| crystal | symmetry | measured | theory | result |
|---|---|---|---|---|
| manganese cordierite Mn2Al4Si5O18 | - | Mn2Al4Si5O18 (indialite (beryl type), P6/mcc): density 2.706 g/cm³ (298 K, X-ray diffraction) | r²SCAN+U | shear modulus 49.1 GPa; Young's modulus 131 GPa; Poisson ratio 0.34; density 2.67 g/cm³; hydrostatic bulk modulus 133 GPa; universal anisotropy index 0.15 |
| Al5As3Se3 | Pmm2 | - | r2SCAN | shear modulus 30.4 GPa; Young's modulus 76.4 GPa; Poisson ratio 0.26; density 3.74 g/cm³; hydrostatic bulk modulus 52.4 GPa; universal anisotropy index 1.0 |
| CaMgSnAs2 | Cmc21 | - | r²SCAN+rVV10 | shear modulus 24.8 GPa; Young's modulus 62.7 GPa; Poisson ratio 0.26; density 4.29 g/cm³; hydrostatic bulk modulus 43.9 GPa; universal anisotropy index 0.53 |
| CrPd5As | P4/mmm | - | r2SCAN | shear modulus 58.7 GPa; Young's modulus 157 GPa; Poisson ratio 0.34; density 10 g/cm³; hydrostatic bulk modulus 160 GPa; universal anisotropy index 0.32 |
| Nb4Ge4Sb3Te | P4mm | - | r2SCAN | shear modulus 82 GPa; Young's modulus 202 GPa |
| 2H-WS2 | P63/mmc | WS2 (P63/mmc): Young's modulus 302.4 GPa (monolayer) | r²SCAN+rVV10 | shear modulus 43 GPa; Young's modulus 105 GPa |
| ZrNiRuAl | F-43m | - | r2SCAN | shear modulus 63.7 GPa; Young's modulus 171 GPa; Poisson ratio 0.34; density 7.77 g/cm³; hydrostatic bulk modulus 177 GPa; universal anisotropy index 0.78 |
| NbPdSi | Pnma | - | r2SCAN | shear modulus 89 GPa; Young's modulus 234 GPa |